First-principles data

BaSr2SnO5 (space group Immm) | r2SCAN meta-GGA | absolute value of eQV_zz/h at the strontium nucleus 50.5 MHz | frequency of the uppermost Sr NQR line 8.05 MHz | zz component of the Sn electric-field-gradient tensor in its principal axis system -2.99 ×10²¹ V/m² | electric field gradient asymmetry η at the tin nucleus 0.26